## orthorhombic RuCu₃ intermetallic in Cmmm
GGA-PBEsol results
wavenumber of the lowest-lying optical phonon at the Brillouin zone centre (negative if imaginary): 84.68 cm-1
electron-phonon coupling constant λ: 0.200
conduction-electron mean free path at room temperature: 19.39 nm

## CsKHfF6 in P312
PET-MAD-S 1.6 (machine-learned potential) results
wavenumber of the lowest-lying optical phonon at the Brillouin zone centre (negative if imaginary): 23.38 cm-1

## cubic Sr₈Co₃Ru intermetallic in Pm3̄m
r²SCAN results
remark: doubtful
wavenumber of the lowest-lying optical phonon at the Brillouin zone centre (negative if imaginary): -31.38 cm-1

## cubic ZrPdSn intermetallic in F4̄3m
PET-MAD-S 1.6 (machine-learned potential) results
wavenumber of the lowest-lying optical phonon at the Brillouin zone centre (negative if imaginary): 174.0 cm-1

## rhombohedral Cd₄HgTe₅ (cadmium mercury telluride) in R3m
GGA-PBEsol results
wavenumber of the lowest-lying optical phonon at the Brillouin zone centre (negative if imaginary): 18.16 cm-1
lattice thermal conductivity at room temperature, averaged over x, y and z: 2.415 W/(m·K)
κ_lat ⊥ c at room temperature: 2.619 W/(m·K)
direction-averaged lattice contribution to the thermal conductivity at room temperature with every element isotopically pure: 2.439 W/(m·K)

## cubic Ba₂TlTaO₆ (barium thallium tantalum oxide) in Fm3̄m, +0.8% uniaxial strain along [001]
GGA-PBEsol results
wavenumber of the lowest-lying optical phonon at the Brillouin zone centre (negative if imaginary): -116.0 cm-1

## tetragonal Y₄CuZn intermetallic in P4/mmm
MACE-MPA-0 (machine-learned potential) results
wavenumber of the lowest-lying optical phonon at the Brillouin zone centre (negative if imaginary): 57.90 cm-1

## hexagonal Ir₅In intermetallic in P6̄2m
optB86b-vdW results
wavenumber of the lowest-lying optical phonon at the Brillouin zone centre (negative if imaginary): 98.09 cm-1

## LuSc3O6 in R-3
GGA-PBEsol results
wavenumber of the lowest-lying optical phonon at the Brillouin zone centre (negative if imaginary): 116.4 cm-1
relative permittivity εr (electronic contribution, averaged over directions): 4.469
lattice thermal conductivity at room temperature, averaged over x, y and z: 7.905 W/(m·K)
κ_lat ⊥ c at room temperature: 8.865 W/(m·K)
κL,c(300 K): 5.986 W/(m·K)
direction-averaged lattice contribution to the thermal conductivity at room temperature with every element isotopically pure: 7.907 W/(m·K)

## trigonal Ta₂PtAl₃ intermetallic in P3m1
r²SCAN results
wavenumber of the lowest-lying optical phonon at the Brillouin zone centre (negative if imaginary): -49.27 cm-1

## rhombohedral CsIrTe₂ (cesium iridium telluride) in R3̄m, +2.25% uniaxial strain along [0001], other dimensions held
r²SCAN+D3(BJ)-ATM results
wavenumber of the lowest-lying optical phonon at the Brillouin zone centre (negative if imaginary): 47.29 cm-1

## tetragonal HfAu intermetallic in P4/nmm
GGA-PBEsol results
wavenumber of the lowest-lying optical phonon at the Brillouin zone centre (negative if imaginary): 97.67 cm-1